Simulation summary

CaLaON in R3m was studied in r2SCAN shifted to the HSE06 gap, where its RI at 589 nm (polarization ⊥ c) equals 2.44 and its index of refraction along c at a wavelength of 589 nm equals 2.30. the AlSb–GaSb heterointerface, pseudomorphic on In<sub>0.33</sub>Al<sub>0.67</sub>Sb(110) was studied in HSE06 + spin-orbit coupling, where its conduction-band edge of GaSb above that of AlSb equals -0.825 eV, its valence-band edge of AlSb above that of GaSb equals -0.490 eV, its computed band gap of AlSb equals 1.40 eV and its computed band gap of GaSb equals 0.0861 eV. Experiment gives the interface of GaSb with AlSb a conduction band offset of 0.487 eV (AlSb's edge is the higher, 300 K) and a valence band offset of 0.39 eV (in size, (100) face, AlSb on GaSb(100), photoemission).